Simulation summary

PtSeO4 (I-4) by DFT (PBEsol) (remark: doubtful) -> mean clamped-ion dielectric constant 7.213, long-wavelength refractive index n∞ averaged over polarisation directions 2.686